Simulation summary

## Ra2AmIrO6 in Fm-3m
r2SCAN results
plasma energy ħω_p: 1.21 eV
Fermi-surface rms average of vF: 2.08 ×10⁵ m/s
λ × ρ0: 74.2 ×10⁻¹⁶ Ω m²
charge-current spin polarization Pj: 100 %

## CoB in P6_3/mmc, on the lattice of IrB
r2SCAN results
remark: doubtful: the run may have ended in a false, metastable or unconverged electronic or spin state
density of states within about 0.2 eV of the Fermi energy: 0.885 states/eV per atom
average vF: 2.764 10⁵ m/s
spin polarization near the Fermi level: -15.38 %
max. atomic spin moment ms: 1.037 μ_B

## Li2MnSnCl8 in P2/m
r2SCAN+U+rVV10 results
formation energy: -1.54 eV atom⁻¹

## Si7C in Amm2, -2% biaxial strain in the (010) plane
MACE-MPA-0 (machine-learned potential) results
E(ε) − E(0): 6.663 meV atom⁻¹
direction-averaged in-plane stress σip (positive for tension): -3.008 GPa

## SrFI/SnS2 vdW heterojunction
r2SCAN+rVV10 with HSE06 band edges results
ΔEc (SrFI relative to SnS2): 3.14 eV

## defect chalcopyrite ZnGa2Se4 in I-4
HSEsol results
V/N: 23.5 A^3/atom

## GaCl3 in C2/m
r2SCAN+rVV10 results
hole effective mass along the b axis: 1.8 mₑ
hole mass 4° off the c-axis: 8.4 mₑ
mh* (4° from a*): 15 mₑ

## Nb4Fe4Si7 in I4/mmm
r2SCAN results
number of electrons in occupied 4d states per Nb atom: 4.4
mean energy of the filled niobium 4d states measured from the Fermi level: -2.76 eV
number of electrons in occupied 3d states per Fe atom: 7.0
mean energy of the filled iron 3d states measured from the Fermi level: -2.53 eV
number of electrons in occupied 3p states per Si atom: 2.8
mean energy of the filled silicon 3p states measured from the Fermi level: -4.34 eV

## Cs2Ce2HfSe6 in C2/m
r2SCAN+rVV10 results
formation energy: -1.88 eV atom⁻¹

## Sc2HfZn6 in P6/mmm
r2SCAN results
interband imaginary permittivity ε″ at 0.5 eV: 50
interband imaginary permittivity ε″ at 0.75 eV: 20
interband imaginary permittivity ε″ at 1 eV: 24
interband imaginary permittivity ε″ at 1.25 eV: 26
interband imaginary permittivity ε″ at 1.5 eV: 21
interband imaginary permittivity ε″ at 2 eV: 12

## FePt2Cu2 in C2/m
r2SCAN results
principal component of the electric field gradient at the iron site: 3.95 ×10²¹ V/m²
(Vxx − Vyy)/Vzz at the Fe site: 0.20
principal component of the electric field gradient at the copper site: 1.31 ×10²¹ V/m²
(Vxx − Vyy)/Vzz at the Cu site: 0.83
size of the Cu NMR quadrupolar coupling CQ: 6.97 MHz
Cu NQR frequency ν_NQR (highest line): 3.87 MHz

## Y12Cu5Al in Immm
r2SCAN results
principal component of the electric field gradient at the aluminum site: -1.01 ×10²¹ V/m²
(Vxx − Vyy)/Vzz at the Al site: 0.85
size of the Al NMR quadrupolar coupling CQ: 3.57 MHz
Al NQR frequency ν_NQR (highest line): 0.966 MHz

## HoTiTaO6 in P21/c
HSE06 results
remark: 4f levels left out
computed min. direct gap: 5.17 eV
computed Eg^SOC: 5.16 eV

## Y4Zr3O12 in P-1, Zr on Y's site, site 2i at 0.39 0.7 0.87
r2SCAN with HSE06 band edges results
remark: further charges may be stable
no-phonon line energy for hole trapping by the defect in charge state 0: 5.02 eV
dFC (hole capture, initial charge state 0): 0.99 eV
average vibrational quantum for hole capture by a center of charge 0: 64 meV
Huang–Rhys factor (lower bound) for hole capture in the 0 charge state: 15.5
classical hole capture barrier from the configuration coordinate diagram (initial charge 0): 4.10 eV
emission peak energy for radiative hole capture in charge state 0: 4.03 eV

## TiVS3 in R-3
r2SCAN results
Néel transition temperature: 313 K
TMF: 538 K
Curie-Weiss temperature θCW: -490 K
width of the magnon spectrum: 116 meV
maximum magnon velocity v_max: 41 km/s
magnon velocity (minimum): 26 km/s

## TlMo6S8 in R-3
r2SCAN results
principal component of the electric field gradient at the thallium site: -20.1 ×10²¹ V/m²
(Vxx − Vyy)/Vzz at the Tl site: 0.00
principal component of the electric field gradient at the molybdenum site: -2.44 ×10²¹ V/m²
(Vxx − Vyy)/Vzz at the Mo site: 0.46
size of the Mo NMR quadrupolar coupling CQ: 1.30 MHz
Mo NQR frequency ν_NQR (highest line): 0.375 MHz